First-principles data

LaN in Fm-3m
functional: PET-OMat-S+D3(BJ) (machine-learned potential)
unit cell volume: 145.9 Å³
number of formula units Z: 4
volume per atom: 18.24 Å³

monoclinic Ti5NbC4 in C2/m
functional: r2SCAN
unit cell volume: 246.2 Å³
number of atoms in the cell: 20

tetragonal Mn2Pd5Cu in I4/mmm
functional: r2SCAN
conventional cell volume: 230.9 Å³
number of formula units Z: 2
volume per atom: 14.43 Å³

tetragonal Hf2NbBi in P4/mmm
functional: PET-OMat-S (machine-learned potential)
volume of the conventional unit cell: 87.17 Å³
number of formula units Z: 1

orthorhombic InGaAlSb3 in Imm2
functional: PET-OMAD-S (machine-learned potential)
cell volume: 367.8 Å³
number of formula units Z: 2

orthorhombic IrPtAl2 in Cmme
functional: PBEsol
unit cell volume: 226.4 Å³
number of formula units Z: 4

cubic Ga4SnS4 in Pa-3
functional: r2SCAN
unit cell volume (Z = 8): 1626 Å³

rhombohedral Mg2SnGeO6 in R3
functional: r2SCAN
volume of the unit cell (hexagonal axes): 308.5 Å³
number of formula units Z: 3
volume per atom: 10.28 Å³

VCo2Zn in P4/mmm
functional: PBEsol
unit cell volume: 45.35 Å³
number of atoms in the cell: 4
volume per atom: 11.34 Å³

Cd2In2O5 in P63/mmc
functional: PBE
unit cell volume: 273.5 Å³
number of formula units Z: 2

cubic Ba3WS6 in Fm-3m
functional: PET-MAD-S 1.6 (machine-learned potential)
conventional cell volume (40 atoms): 1158 Å³

cubic Au3SbO4 in P-43n
functional: r2SCAN
cell volume (16 atoms): 247.3 Å³

tetragonal Au2NiIn in I4/mmm
functional: HSE06
volume of the unit cell (8 atoms): 131.7 Å³
volume per atom: 16.46 Å³

orthorhombic LaCuC2 in Cmcm
functional: PBEsol
cell volume: 215.8 Å³
number of atoms in the cell: 16

trigonal V2MnS4Se2 in P3m1
functional: rev-vdW-DF2
cell volume (Z = 1): 162.1 Å³
volume per atom: 18.01 Å³

orthorhombic CsRuO4 in Pnma
functional: r2SCAN
volume of the unit cell: 490.1 Å³
number of formula units Z: 4

In5Sn in C2/m
functional: r2SCAN
cell volume: 323.5 Å³
number of formula units Z: 2

rhombohedral Ba2Ni2Zn in R-3m
functional: r2SCAN
conventional cell volume (hexagonal axes, 15 atoms): 433.9 Å³

orthorhombic SnSiS2F2 in Pmn2_1
functional: rev-vdW-DF2
cell volume: 245.8 Å³
number of formula units Z: 2

HgBrCl in Pmmn
functional: HSE06+D3
unit cell volume: 178.1 Å³
number of formula units Z: 2

tetragonal WSiO5 in P4/n
functional: r2SCAN+rVV10
volume of the unit cell: 162.8 Å³
number of atoms in the cell: 14

Sc2AuAl3 in Pmm2
functional: GAM
cell volume V: 108.2 Å³
number of formula units Z: 1
volume per atom: 18.03 Å³

tetragonal CaP2S4 in I4/m
functional: r2SCAN
cell volume: 337.7 Å³
number of atoms in the cell: 14

trigonal PtAgF6 in P-31c
functional: r2SCAN
volume of the unit cell: 215.8 Å³
number of atoms in the cell: 16